{"compound": "Cu3AsS4", "space_group": "Pmm2", "method": "OFR2", "remark": "doubtful: it includes the strain energy of another functional's geometry", "total energy with respect to the I-42m-ordered phase [meV/atom]": 70.03}